We ran PBEsol+DMFT on the (100) surface of Fe3Ir in Pmmn (6.0 Å film) and found that its Sommerfeld coefficient γ is 42.92 mJ/(mol K²).
We ran DFT-r2SCAN on MgNbNi6 in P4/mmm and found that its energy above the convex hull is 6 meV/atom, its cohesive energy is 4.71 eV per atom, its N(E_F) is 0.53 per eV per atom, its bare Sommerfeld coefficient is 9.92 mJ/(mol K²) and its calculated density is 8.24 g/cm^3.
We ran DFT-r2SCAN on TiNi6Ge in P4/mmm and found that its energy above the convex hull is 2 meV/atom, its cohesive energy is 4.91 eV per atom, its N(E_F) is 0.33 per eV per atom, its bare Sommerfeld coefficient is 6.16 mJ/(mol K²) and its calculated density is 8.76 g/cm^3.
When Sc2MgRh4In in P4/mmm is calculated with DFT-r2SCAN, the energy above the convex hull is 0.0 meV/atom, the cohesive energy is 5.13 eV per atom, the N(E_F) is 0.30 per eV per atom, the bare Sommerfeld coefficient is 5.68 mJ/(mol K²) and the calculated density is 8.32 g/cm^3.
When Fe2CoNiB4 in Pm (Amm2 atomic arrangement) is calculated with PBEsol+DMFT, the Sommerfeld coefficient γ is 43.368 mJ/(mol K²).
We ran DFT-r2SCAN on C14 YMg2 in P63/mmc and found that its molar heat capacity at constant volume at 50 K is 22.5 J/(mol K), its molar heat capacity at constant volume at 100 K is 48.9 J/(mol K), its molar heat capacity at constant volume at 200 K is 66.3 J/(mol K), its molar heat capacity at constant volume at 298 K is 70.8 J/(mol K), its molar heat capacity at constant volume at 600 K is 73.8 J/(mol K) and its molar heat capacity at constant volume at 1000 K is 74.4 J/(mol K).
When HfMoSi in Pnma is calculated with DFT-r2SCAN, the energy above the convex hull is 0.0 meV/atom, the cohesive energy is 6.29 eV per atom, the N(E_F) is 0.38 per eV per atom, the bare Sommerfeld coefficient is 2.73 mJ/(mol K²), the calculated density is 10.18 g/cm^3 and the spin-orbit-corrected formation energy per atom is -0.742 eV per atom.
We ran DFT-r2SCAN on TaCrSi in Pnma and found that its energy above the convex hull is 0.0 meV/atom, its cohesive energy is 5.82 eV per atom, its N(E_F) is 0.22 per eV per atom, its bare Sommerfeld coefficient is 1.59 mJ/(mol K²), its calculated density is 10.03 g/cm^3 and its spin-orbit-corrected formation energy per atom is -0.453 eV per atom.
We ran PBEsol+DMFT on TaRh in P4/nmm and found that its Sommerfeld coefficient γ is 4.272 mJ/(mol K²).
We ran DFT-r2SCAN on Y2NiAg in P4/mmm and found that its energy above the convex hull is 34 meV/atom, its cohesive energy is 4.25 eV per atom, its N(E_F) is 0.77 per eV per atom, its bare Sommerfeld coefficient is 7.28 mJ/(mol K²) and its calculated density is 6.67 g/cm^3.
When Sr2FeTiO6 in Fm-3m is calculated with r2SCAN+U, the energy above the convex hull is 36 meV/atom, the N(E_F) is 0.13 per eV per atom, the bare Sommerfeld coefficient is 3.0 mJ/(mol K²) and the calculated density is 5.31 g/cm^3.
When Sc2Mn4SiGeC2 in Amm2 (+4.5% shear strain between [100] and [001]) is calculated with PBEsol+DMFT, the Sommerfeld coefficient γ is 85.03 mJ/(mol K²).